r2SCAN+rVV10 gives CsRbAs2P (space group Fmmm) a hole effective mass along b of 0.42 m_0, a hole eff. mass (c direction) of 0.89 m_0 and an effective hole mass parallel to a of 0.99 m_0.

r2SCAN meta-GGA predicts that Ga4Sr3 (space group Immm) (remark: metallic, and in good metals electrons carry most of the heat) has a ratio of bulk modulus to shear modulus of 1.56, a longitudinal speed of sound of 3.93 km/s, a transverse speed of sound of 2.31 km/s, an average sound velocity of 2.56 km/s, a Debye temp. of 248 K and a minimal lattice thermal conductivity (k_min) of 0.51 W m⁻¹ K⁻¹.

r2SCAN meta-GGA gives GaAgTi4C2 (space group P63/mmc) a log-log slope of magnetic moment versus volume of 2.81 and a K of 140 GPa.

r2SCAN meta-GGA gives FeNa6H8 (space group Fm-3m) an energy separation between the two highest valence bands of 0.00 eV.

PBEsol+DMFT predicts that Ba2Mn2Rh2As3P (space group C2) (at 1.5 GPa) has a max. long-lived d moment (PM state) of 1.236 μ_B, a maximum instantaneous local moment of a d shell of 2.364 μ_B and a mass enhancement m*/m of 2.074.

r2SCAN meta-GGA gives PtS (space group P42/mmc) (remark: without LO-TO splitting) a highest phonon wavenumber at q = 0 (without LO–TO splitting) of 474 cm^-1.

rVV10 predicts that SnGeTe3 (space group R-3) has a volume per atom of 32.9 Å³ per atom.

the RPA on formation and cohesion (on r2SCAN's orbitals) predicts that CaCu4Sn (space group F-43m) (remark: from white Sn) has a compound formation energy from RPA total energies of -0.256 eV/atom.

r2SCAN meta-GGA predicts that Gd3Si5 on SiGe(001) has a specific interface energy γi of 0.70 J m⁻².

r2SCAN+rVV10 predicts that InSbTe3 (space group P21/m) has a crystal density of 6.39 g/cm^3, an E_hull (compound itself excluded from the hull) of 16 meV atom⁻¹, a cohesive energy of the solid of 2.85 eV/atom and a D(EF) of 0.04 per eV per atom.

r2SCAN+rVV10 predicts that RhY8Ge3Te4 (space group R-3m) has a plasma frequency ωp of 1.89 eV, an RMS Fermi velocity of 2.78 ×10⁵ m/s, a λ × ρ0 of 40.6 ×10⁻¹⁶ Ω m², a smallest principal plasma frequency of 1.88 eV, a maximum plasma frequency of 1.90 eV and a figure of merit ρλ along the optimal transport axis of 39.8 ×10⁻¹⁶ Ω m².

r2SCAN+rVV10 with HSE06 band edges gives interstitial H in Rb2Pd3Se4 (space group Fddd) (in the growth that favours it most) a formation energy for EF in the middle of the band gap of 1.82 eV.

r2SCAN meta-GGA predicts that the (110) surface of Sc2PtZn (space group Fm-3m) (ending in Sc2PtZn over Sc2PtZn) has a mean tensile surface stress (τ11 + τ22)/2 of 1.8 N/m.

r2SCAN with HSE06 band edges predicts that a F_O center in InScAg2O4 (space group P-3m1) (Wyckoff 2d, x = 1/3, y = 2/3, z = 0.08) has an E(+/0) - E_VBM of 2.13 eV and an E_CBM - E(+/0) of 0.05 eV.

r2SCAN meta-GGA predicts that Sn3HfAu7Mg8Na7Sb2O28 (space group P1) has a volume per atom of 12.2 Å³ per atom.

r2SCAN+rVV10 with HSE06 band edges predicts that cubic LuPd(111) deposited on orthorhombic SrCaGe(001) (remark: this method failed a lab check: a barrier's change between two metals on one substrate) has an electron barrier height of 0.63 eV and a hole barrier height of 0.23 eV.